Computed values

With r²SCAN, we obtain for the (101) surface plane of CuDySb₂ [P4/nmm, #129] (Sb termination above CuSb) a surface energy per unit area of 0.79 J m-2.
Calculations on the (203̄) surface plane of MgBiS₂Br [C2/m, #12] with r²SCAN yield a surface energy per unit area of 0.36 J m-2.
Calculations on the (201) surface plane of La₄PSe₃ [Cmmm, #65] (La termination above La₂PSe₃) with r2SCAN+rVV10 yield a surface energy per unit area of 0.78 J m-2.
Calculations on the (101) surface plane of NiLuSi [Pnma, #62] (nonmagnetic calculation) with r²SCAN yield a surface energy per unit area of 1.40 J m-2.
Calculations on the (100) surface plane of LuB₁₂ [Fm3̄m, #225] with r2SCAN+rVV10 yield a surface energy per unit area of 2.96 J m-2.
Calculations on the (011̄1) surface plane of GaBeAsTe [P3m1, #156] with r2SCAN+rVV10 (remark: may be polar) yield a surface energy per unit area of 0.81 J m-2.
Calculations on the (210) surface plane of ZrLa₂O₅ [Pnma, #62] with r²SCAN yield a surface energy per unit area of 0.81 J m-2.
With r2SCAN+rVV10, we obtain for the (001) surface plane of AgLaSrSeS₂ [Cmcm, #63] (half a plane of SrAgSe termination above S) a surface energy per unit area of 0.68 J m-2.
With r2SCAN+rVV10, we obtain for the (10-11) surface of Bi10Te3 [R-3m] (ending in Bi over Te, Bi, Bi, Bi, Bi, Te, Bi, Bi and Bi) a surface energy per unit area of 0.63 J m-2.
Calculations on the (110) surface of La(CN2)F [Cmcm] (ending in F over La) with r²SCAN yield a surface energy per unit area of 0.72 J m-2.
With r²SCAN, we obtain for the (112) surface of RbSn [I41/acd] (remark: may be polar) a surface energy per unit area of 0.26 J m-2.
With HSE, we obtain for the (110) surface plane of NaO [Cmce, #64] (film thickness 6.4 Å) a surface energy per unit area of 0.56 J m-2.